Crystal & Symmetry & Case & Functional & Result \\
\hline
SrPd$_{2}$As$_{2}$(001) & No. 139 & Sr-terminated, with As beneath & r2SCAN & work function 2.10 eV \\
V$_{4}$C$_{2}$SbAs & No. 187 & - & r2SCAN & Néel temperature 166 K; MFA critical temperature T$_{c}$ 266 K; Weiss temperature 264 K; width of the magnon spectrum 342 meV \\